Computed values

With HISS, we obtain for In4AlN3Sb2 in Imm2 a cell volume V of 412.2 Å³ and a number of formula units Z of 2.
Calculations on MnPd5 in Cmmm with MACE-MPA-0 (machine-learned potential) yield a cell volume V of 184.3 Å³, a number of atoms in the cell of 12 and a volume per atom of 15.36 Å³.
Calculations on Cu3CdZn2O6 in P3m1 with r2SCAN+D4 yield a cell volume V of 145.0 Å³ and a number of formula units Z of 1.
Calculations on PbN3I in P2_1/m with DFT-PBEsol yield a unit cell volume (Z = 2) of 197.9 Å³.
Calculations on H2SeO3 in P1 with PET-OMAD-S+D3(BJ) (machine-learned potential) yield a unit-cell volume of 126.6 Å³ and a number of formula units Z of 2.
With PET-OMat-S (machine-learned potential), we obtain for Sc3GaO in Pm-3m a cell volume V (Z = 1) of 83.09 Å³.
With DFT-PBEsol, we obtain for cubic perovskite lead metastannate in Pm-3m a cell volume V (Z = 1) of 67.91 Å³.
With DFT-PBE, we obtain for GeHf5N8 in Pm a unit cell volume (Z = 1) of 219.5 Å³.
With DFT-PBEsol, we obtain for SnSi3C2Ge2 in Fmm2 a volume of the conventional unit cell of 521.6 Å³ and a number of formula units Z of 4.
Calculations on ZnPbP8 in P4/nmm with DFT-r2SCAN yield a unit cell volume (Z = 2) of 449.4 Å³.
Calculations on WNbO4 in Cmmm with DFT-PBE yield a volume of the unit cell of 139.0 Å³ and a number of atoms in the cell of 12.
With r2SCAN+D4, we obtain for P2Br7Cl11 in P1 a unit cell volume (20 atoms) of 654.4 Å³.
With DFT-PBE, we obtain for 4H-silicon carbide in P6_3mc a volume of the conventional unit cell (Z = 4) of 83.91 Å³ and a volume per atom of 10.49 Å³.
With DFT-r2SCAN, we obtain for calcium selenide in R-3m a unit cell volume (hexagonal axes) of 474.5 Å³ and a number of atoms in the cell of 18.
With mBEEF, we obtain for Mg3HgTe2Se2 in Cmm2 a cell volume V of 485.9 Å³ and a number of atoms in the cell of 16.
With SevenNet-l3i5 (machine-learned potential), we obtain for Hf2Au in I4/mmm a unit cell volume of 123.8 Å³, a number of atoms in the cell of 6 and a volume per atom of 20.64 Å³.
With MACE-MPA-0 (machine-learned potential), we obtain for TiCuIn in P6_3/mmc a conventional cell volume of 100.7 Å³ and a number of atoms in the cell of 6.
With r2SCAN+SOC, we obtain for Sc3RuGa2Al2Zn in Amm2 a unit-cell volume (18 atoms) of 314.6 Å³ and a volume per atom of 17.48 Å³.
Calculations on Ti3TaAl2N2 in P3m1 with DFT-PBEsol yield a volume of the conventional unit cell (8 atoms) of 104.5 Å³ and a volume per atom of 13.06 Å³.
With vdW-DF-cx, we obtain for tin ditelluride in P-3m1 a volume of the conventional unit cell (Z = 1) of 94.53 Å³ and a volume per atom of 31.51 Å³.
Calculations on FeCoB2 in P2_1/m with DFT-PBE yield a unit cell volume of 62.79 Å³ and a number of formula units Z of 2.
Calculations on yttrium ruthenate in Fd-3m with MACE-MPA-0 (machine-learned potential) yield a cell volume V (88 atoms) of 1080 Å³ and a volume per atom of 12.27 Å³.
Calculations on zinc-blende vanadium nitride with DFT-r2SCAN yield a volume of the unit cell of 88.16 Å³ and a number of formula units Z of 4.
With r2SCAN+rVV10, we obtain for Cs4LaAc3Te8 in R-3m a conventional cell volume (hexagonal axes) of 2156 Å³, a number of atoms in the cell of 48 and a volume per atom of 44.91 Å³.